With r2SCAN meta-GGA, we obtain for orthorhombic Nb3C2N [Immm] a cell volume (12 atoms) of 133.3 Å³ and a volume per atom of 11.11 Å³.